First-principles data

VSiB2O6 [No. 148] by the spin-polarised Bethe-Salpeter equation (on G0W0's levels from HSE06) => lowest d-d exciton energy (BSE) 0.84 eV